In experiments on ZnS (phase not stated), the surface ionisation energy is 7.6 eV.
Q: What does HSE06 give for the (10-10) surface of ZnS (zinc sulphide) in P3m1 (top layer Zn3S3, then Zn3S3, from the bulk band edges)?
A: The surface ionization potential (IP) is 7.0 eV.

Task: estimate the HSE06 result for the (2 0 -1) surface of ordered AgGaSe1.5S0.5 in C2 (top layer Se, then Ga, from the bulk band edges).
Answer: surface ionization potential (IP) 6.2 eV

Task: estimate the HSE06 result for the (1 0 0) surface of ordered Mg0.2Hg0.4Cd0.4Te in I-4m2 (top layer MgHg2Cd2Te5, then MgHg2Cd2Te5, from the bulk band edges).
Answer: surface ionization potential (IP) 5.6 eV

Task: estimate the HSE06 result for the (1 1 2) surface of Mg2ZnMoN4 in I-42m (top layer N, then Mg2ZnMo, from the bulk band edges).
Answer: surface ionization potential (IP) 7.2 eV

Task: estimate the HISS result for a freestanding sheet of SbSeCl in C2/m (2 layers).
Answer: surface ionization potential (IP) 6.6 eV

Q: What does HSE06 give for the (0 0 1) surface of α-VO(TeO3) (top layer O, then OTe, from the bulk band edges)?
A: The surface ionization potential (IP) is 6.5 eV.

Q: What does r2SCAN give for the (0 0 1) surface of MgZrN2 in I4_1/amd?
A: The surface ionization potential (IP) is 4.1 eV.

Q: What does r²SCAN+rVV10 give for the (0 1 -1) surface of AgBSe2 in P-1 (top layer Se, then Ag, from the bulk band edges)?
A: The surface ionization potential (IP) is 5.2 eV.